WTaMo4 in Cmmm / HSE06 hybrid DFT / unit-cell volume 190.1 Å³ / number of formula units Z 2
ordered Al0.25Ga0.75SF in P3m1 / rVV10 / unit cell volume 234.7 Å³ / number of atoms in the cell 12
FeRb2Br5 in I4mm / PET-OMat-S (machine-learned potential) (remark: not the ground state) / unit cell volume (Z = 2) 616.0 Å³
Ti3Al in P63/mmc / r2SCAN meta-GGA / unit cell volume (8 atoms) 133.0 Å³
MgYZr2C in P4/mmm / DFT (PBEsol) / volume of the conventional unit cell 102.0 Å³ / number of atoms in the cell 5 / volume per atom 20.40 Å³
Pt2Ga3 in P-3m1 / r2SCAN+rVV10 / cell volume (5 atoms) 80.90 Å³
RhCaS3 in Cmcm / DFT (PBEsol) / unit cell volume (Z = 4) 350.5 Å³ / volume per atom 17.53 Å³
Sc2SrSi2 in P4mm / PET-OMat-S (machine-learned potential) / cell volume V 158.9 Å³ / number of formula units Z 1